| crystal | space group | functional | result |
|---|---|---|---|
| trigonal SnCrLaO6 | P-31c | r2SCAN+U | energy above the ground-state hull 171 meV per atom; crystal density 5.61 g/cm3; ΔE_f with SOC -2.342 eV atom⁻¹ |
| orthorhombic Li2V2O11P2 | P2_12_12 | r²SCAN | energy above the ground-state hull 40 meV per atom; cohesive energy 5.42 eV atom⁻¹; crystal density 2.68 g/cm3 |
| RbPuF6 | R-3 | r2SCAN+U | energy above the ground-state hull 0.0 meV per atom; crystal density 5.41 g/cm3 |
| monoclinic CrAlCl6 | C2 | r2SCAN+U+rVV10 | energy above the ground-state hull 0.0 meV per atom; crystal density 2.73 g/cm3 |
| monoclinic Cu2O5Se | C2/c | r²SCAN | energy above the ground-state hull 72 meV per atom; cohesive energy 3.71 eV atom⁻¹; crystal density 5.02 g/cm3 |
| NaPtPaS3 | Cmcm | r²SCAN | energy above the ground-state hull 71 meV per atom; cohesive energy 5.09 eV atom⁻¹; crystal density 7.00 g/cm3; ΔE_f with SOC -1.414 eV atom⁻¹ |
| monoclinic Ag2SrBr4 | C2/m | r2SCAN+rVV10 | energy above the ground-state hull 64 meV per atom; cohesive energy 3.25 eV atom⁻¹; crystal density 4.78 g/cm3 |
| monoclinic C5H8AgBrN2 | C2/c | r2SCAN+rVV10 | energy above the ground-state hull 186 meV per atom; cohesive energy 4.33 eV atom⁻¹; crystal density 2.53 g/cm3 |